- titanium dibromide (TiBr2) (P-3m1, no. 164): r²SCAN+D4 unit cell volume (Z = 1) 79.86 Å³
- ThTi6N2 (P21212): r²SCAN unit cell volume (Z = 8) 1124 Å³, volume per atom 15.61 Å³
- LaScTeO6 (P-31c, no. 163): r²SCAN unit cell volume (18 atoms) 253.8 Å³
- lead chloride iodide (PbICl) (P4/nmm, no. 129): r²SCAN+rVV10 unit cell volume (6 atoms) 182.1 Å³
- BaZnCl4 (Pnna, no. 52): HSE06+D3 unit cell volume 662.9 Å³, number of formula units Z 4, volume per atom 27.62 Å³
- B19 TiAu (Pmma): PET-OMat-S (machine-learned potential) unit cell volume 68.45 Å³, number of formula units Z 2
- AgSb2O6 (C2/c): r²SCAN unit cell volume (Z = 4) 463.7 Å³, volume per atom 12.88 Å³
- Si2Ge3 (R3m, no. 160): PET-OMat-S (machine-learned potential) unit cell volume (hexagonal axes) 669.7 Å³, number of formula units Z 6, volume per atom 22.32 Å³
- AuCrSe2 (P-3m1, no. 164): GGA-PBE unit cell volume (Z = 1) 79.83 Å³
- In3GaTe4 (I422, no. 97): LDA unit cell volume 452.9 Å³, number of formula units Z 2, volume per atom 28.30 Å³
- MgLu2In (Fm-3m): MACE-MPA-0 (machine-learned potential) unit cell volume (Z = 4) 405.3 Å³
- chalcopyrite BeSiAs2: LDA unit cell volume 294.0 Å³, number of formula units Z 4, volume per atom 18.38 Å³
- TiGeO4 (Pmmm, no. 47): MACE-MPA-0 (machine-learned potential) unit cell volume 122.8 Å³, number of atoms in the cell 12
- chromium germanium carbide MAX phase: optB86b-vdW unit cell volume (Z = 2) 88.72 Å³
- Sr2Mg5Ag5 (Pmmm, no. 47): r²SCAN unit cell volume 280.9 Å³, number of atoms in the cell 12, volume per atom 23.41 Å³
- Y2Si3Ge3 (C2/m): PET-OMat-S (machine-learned potential) unit cell volume 640.8 Å³, number of formula units Z 4
- SnSTe (P-6m2): LDA unit cell volume (Z = 4) 292.1 Å³, volume per atom 24.34 Å³
- AlSb (P4/mmm): GGA-PBEsol unit cell volume (4 atoms) 99.91 Å³
- NbRh3 (Pm-3m, no. 221): LDA unit cell volume (Z = 1) 56.19 Å³
- ordered Hf0.25Ti0.75O2 (Pmmm, no. 47): MACE-MPA-0 (machine-learned potential) unit cell volume 134.5 Å³, number of atoms in the cell 12
- MoSeTe (R3m, no. 160): vdW-DF-cx unit cell volume (hexagonal axes, 9 atoms) 199.7 Å³
- Ag2ZnGeTe3S (Cm, no. 8): HSE06+D3 unit cell volume 428.3 Å³, number of formula units Z 2
- Fe2Ga2Ge (P-3m1, no. 164): SevenNet-0 (machine-learned potential) (remark: not the ground state) unit cell volume 70.81 Å³, number of formula units Z 1
- Ti4CN3 (P2/m, no. 10): MACE-MPA-0 (machine-learned potential) unit cell volume (Z = 1) 76.66 Å³, volume per atom 9.582 Å³